[PBEsol+DMFT] orthorhombic Ti₃Co₃RuAl (space group C222₁, No. 20), [100]–[010] shear strain: +6.75%: γ = 26.792 mJ/(mol K²)
[PBEsol+DMFT] monoclinic TlFeS₂ (space group C2/m, No. 12), (100) slab, 10.1 Å slab (remark: not the ground state): γ = 10.772 mJ/(mol K²)
[PBEsol+DMFT] rhombohedral RuCo₂CuAl₄ (space group R3̄m, No. 166): γ = 21.272 mJ/(mol K²)
[PBEsol+DMFT] rhombohedral CoPtAl₆ (space group R3m, No. 160), in the CoNiAl₆ lattice: γ = 14.680 mJ/(mol K²)
[PBEsol+DMFT] hexagonal Y₆MnAs₂ (space group P6̄2m, No. 189): γ = 33.147 mJ/(mol K²)
[PBEsol+DMFT] monoclinic Hf₂TaVS₄Se₄ (space group C2/m, No. 12): γ = 71.30 mJ/(mol K²)
[PBEsol+DMFT] tetragonal Mg₃Ti₄Al (space group P4/mmm, No. 123): γ = 21.808 mJ/(mol K²)
[PBEsol+DMFT] orthorhombic NiPt (space group Pmma, No. 51), external pressure of 6 GPa: γ = 16.508 mJ/(mol K²) [experiment: Pt0.5Ni0.5 (alloy, disordered fcc, Fm-3m) at ambient pressure: Sommerfeld coefficient = 12.81 mJ/(mol K²) (polycrystal, disordered, low-temperature specific heat)]